| formula | space group | system | theory | remark | result |
|---|---|---|---|---|---|
| PbTlRh3S2(0001) surface | R-3m | - | r2SCAN+rVV10 | - | workfunction 4.70 eV |
| CdCeRbS3 | Cmcm | - | r2SCAN+rVV10 | - | mean Bader charge on rubidium atoms 0.84 e; mean Bader charge on cerium atoms 1.87 e; mean Bader charge on cadmium atoms 0.77 e; mean Bader charge on sulfur atoms -1.16 e |
| monoclinic terbium oxyhydroxide | - | - | rev-vdW-DF2 | - | volume 11.2 Å3/atom |
| Fm-3m Al(111) on P-3m1 SrMg2As2(0001), fit 2 | - | - | r2SCAN+rVV10 | this method failed a lab check: work of separation | W_sep 0.831 J m⁻² |
| ThY3K4S8 | R-3m | - | r2SCAN+rVV10 | - | ε′(633 nm) 3.7; imaginary part of the dielectric function at 633 nm 0.19 |
| Cd2Hg(110) surface | I4/mmm | - | r2SCAN+rVV10 | - | workfunction 3.99 eV |
| KIBr4 | I4/mcm | - | r2SCAN+rVV10 | - | formation energy per atom -0.72 eV per atom |
| La2ZnNiO6 | C2/m | - | r2SCAN+U | - | distance to the convex hull 2 meV per atom; density ρ 7.19 g/cm³ |
| BaMgBiF | P4/nmm | La on Ba's site, in the growth that favours it most | r2SCAN+rVV10 with HSE06 band edges | further charges may be stable | E_f(q = +1, E_F = E_VBM) -0.61 eV |
| Ag2AuZn5 | I4/mmm | - | DFT (r2SCAN) | metallic, and in good metals electrons carry most of the heat | bulk-to-shear modulus ratio 4.16; longitudinal acoustic velocity 3.82 km/s; transverse wave speed c_T 1.63 km/s; v_m 1.84 km/s; θ_Debye 222 K; minimum lattice thermal conductivity 0.64 W m-1 K-1 |
| Y2Pb2O7 | Fd-3m | - | DFT (r2SCAN) | - | largest eigenvalue of κ_lat (r2SCAN, phonon BTE, T = 300 K) 4.62 W m-1 K-1 |
| C2H6O6P2Pu | P21/c | - | r2SCAN+rVV10 | - | bulk-to-shear modulus ratio 2.03; longitudinal acoustic velocity 3.02 km/s; transverse wave speed c_T 1.64 km/s; v_m 1.83 km/s; θ_Debye 242 K; minimum lattice thermal conductivity 0.69 W m-1 K-1 |
| PtSn2TaS8 | P2/m | under biaxial strain of +1% in the (001) plane, other dimensions fixed | r2SCAN+rVV10 | - | mean NN distance 2.503 Å; shortest Sn nearest-neighbour distance 2.556 Å; longest Sn–X distance (X = first-shell neighbor) 2.565 Å |
| AlAg2GeTe4 | Pmn21 | - | r2SCAN+rVV10 | - | 5s orbital population per Te atom (occupied states) 1.7; centroid of the occupied Te 5s PDOS (E_F = 0) -11.76 eV; 5p orbital population per Te atom (occupied states) 4.4; centroid of the occupied Te 5p PDOS (E_F = 0) -3.15 eV |
| C16H10N4O5 | C2/c | - | r2SCAN+rVV10 | - | 2p orbital population per N atom (occupied states) 3.3; mean energy of the filled nitrogen 2p states measured from the valence band edge -5.18 eV |
| W2Y2O9 | Pbcn | - | DFT (r2SCAN) | - | distance to the convex hull 63 meV per atom; crystal binding energy relative to isolated atoms 6.79 eV per atom; density ρ 6.77 g/cm³; formation energy per atom including spin-orbit coupling -2.951 eV per atom |
| Th2Cs2Se5 | Cmc21 | - | hybrid DFT (HSE06) | - | calculated minimum direct band gap 2.90 eV; calculated energy gap including spin-orbit interaction 2.84 eV |
| Lu4CS2 | Cmmm | - | DFT (r2SCAN) | - | density of electronic states g(E) within roughly 0.2 eV on either side of the Fermi level 0.365 states/eV per atom |
| ZnIn2Te3Se | P1 | In on Zn's site, in the growth that favours it most | r2SCAN+rVV10 with HSE06 band edges | - | defect formation energy at mid-gap -0.01 eV |
| CoCs5O2Te | P4/mmm | - | hybrid DFT (HSE06) | - | calculated band-gap energy 1.91 eV |
| GaBa2GeN | P21/m | K substitutional on Ba, on the 2e position, fractional coordinates 0.19, 0.25, 0.38 | hybrid DFT (HSE06) | - | acceptor ionization energy (0/-) 0.00 eV; (0/-) defect level below the bottom of the conduction band 0.38 eV |
| Al2Co8MoNb | P3m1 | - | DFT (r2SCAN) | doubtful | min. optical phonon freq. at Γ (imag. as negative) 50.81 cm-1 |
| VNiPt | Imm2 | - | DFT (r2SCAN) | - | imaginary part of the dielectric constant due to interband transitions at 3 eV 24; imaginary part of the dielectric constant due to interband transitions at 5 eV 7.4 |
| Sn3Ca9Si4O16I8 | P1 | - | r2SCAN+rVV10 | - | rigidity modulus 15 GPa; E 41 GPa |